Simulation summary

hexagonal Ti₃RhC₂ (P6₃/mmc)
functional: r2SCAN with the coupling to phonons
Sommerfeld coefficient γ (r2SCAN, SOC-corrected where applicable): 5.61 mJ/(mol K²)

amorphous Mg₀.₇Si₀.₃O₀.₉₅N₀.₂₄/GaN insulator-semiconductor interface
functional: r2SCAN
remark: a learned potential made the glass
dielectric layer mass density: 2.810 g/cc
high-frequency dielectric constant of the insulator: 2.908

orthorhombic TmZn₂ (Imma)
functional: r2SCAN
bulk modulus B_0: 79 GPa

AgCu4F8 (C2/m)
functional: r2SCAN+U
Ag 4d electron count per atom (filled states): 10
centroid of the occupied Ag 4d PDOS (E_F = 0): -2.59 eV
Cu 3d electron count per atom (filled states): 9.3
centroid of the occupied Cu 3d PDOS (E_F = 0): -4.30 eV
F 2p electron count per atom (filled states): 5.7
centroid of the occupied F 2p PDOS (E_F = 0): -5.92 eV

Gd₃NbO₇ (100)/cubic GeTe (110)
functional: r2SCAN+rVV10
shortest nearest-neighbour distance across the interface: 1.84 Å

rhombohedral B₆As (R3̄m)
functional: r2SCAN+rVV10
volume per atom: 9.2 Å^3/atom

monoclinic Ca₆Co₅O₁₅ (C2)
functional: r2SCAN+U
paramagnetic Curie–Weiss temperature: -19 K

tetragonal ZnIn₂GeN₄ (I4̄2m), (102) surface
functional: r2SCAN
surface ionization energy: 5.25 eV

NdCuMnTe3 (Cmcm)
functional: r2SCAN
maximum altermagnetic splitting ΔE_max: 0.28 eV
average altermagnetic (AM) splitting of opposite-spin bands: 0.059 eV
energy gain of the most stable altermagnetic configuration over the lowest non-altermagnetic one: 0.2 meV per magnetic atom

Ba2Ag3InGa4 (P-4m2)
functional: r2SCAN
magnitude of the In quadrupole coupling constant: 98.3 MHz
highest-frequency In NQR line: 16.4 MHz

monoclinic FeNiSi₂ (Cm)
functional: r2SCAN
shear modulus μ: 114 GPa
E: 290 GPa
Poisson's ratio: 0.27
calculated density: 6.52 g/cc
B: 203 GPa
universal anisotropy index (5G_V/G_R + K_V/K_R − 6): 0.62

tetragonal Ba₃Cd₂Sc₂P₂O₅ (I4/mmm)
functional: r2SCAN
formation energy per atom: -2.50 eV atom⁻¹

rhombohedral ordered BaS₀.₅Se₀.₅ (R3̄m)
functional: PBEsol
calculated density: 4.798 g/cc
mean nearest-neighbor separation: 3.202 Å
lattice parameter a: 4.552 Å
c-axis length: 22.32 Å
mean distance between the barium site and the 6 closest atoms: 3.220 Å

Fr2Ag2HfSe4 (C222)
functional: r2SCAN+rVV10
E_above_hull: 0.0 meV per atom
calculated density: 6.68 g/cc
ΔH_f (incl. SOC): -1.125 eV atom⁻¹

alpha-Zr(SO₄)₂
functional: r2SCAN
E_above_hull: 0.0 meV per atom
cohesive energy of the solid: 5.16 eV atom⁻¹
calculated density: 3.63 g/cc
experimental value: density 3.71 g/cm³ (α, single crystal, direct density measurement)

rhombohedral ordered In₀.₆Ga₀.₄As (R3m), +3% biaxial (0001) strain at constant perpendicular cell length
functional: r2SCAN
mean nearest-neighbor separation: 2.574 Å
shortest center-to-vertex distance in the As coordination polyhedron: 2.475 Å
maximum first-shell As–neighbour separation r_max: 2.674 Å

tetragonal Sr₂Au₄Zn₃Ga (P4̄m2)
functional: r2SCAN
average net Bader charge per Sr atom: 1.46 e
average net Bader charge per Au atom: -1.03 e
average net Bader charge per Zn atom: 0.30 e
average net Bader charge per Ga atom: 0.29 e

tetragonal Nb₃Ru₄Ag (I4/mmm)
functional: PET-OMat-S (machine-learned potential)
formation energy per atom: -0.09 eV atom⁻¹

monoclinic CrSnO₄ (P2₁/c)
functional: r2SCAN+U and HSE06
high-frequency dielectric constant: 6.30
lattice contribution to the static dielectric constant: 21.9
index of refraction (n): 2.51
linear birefringence: 0.222
normal-incidence reflectance below the band gap: 0.185
electronic dipole polarizability: 9.84 Å³ per formula unit

alpha-Na₂CO₃
functional: r2SCAN
basal-plane hole effective mass: 1.6 m_0
hole effective mass along c: 17 m_0

tetragonal YPd₆Sb (P4/mmm)
functional: LDA
mean density of states in a window of roughly ±0.2 eV centred on E_F: 0.389 states/eV per atom

trigonal RhCu₂Al₂ (P3m1)
functional: PET-MAD-S 1.6 (machine-learned potential)
frequency of the lowest Γ-point optical mode (negative values denote imaginary frequencies): 129.7 1/cm

tetragonal ZnInGeAs₃ (I4̄2d)
functional: r2SCAN
formation energy per atom: -0.26 eV atom⁻¹

Ta2VCo2Ru (C2/m)
functional: MACE-MPA-0 (machine-learned potential)
formation energy per atom: -0.28 eV atom⁻¹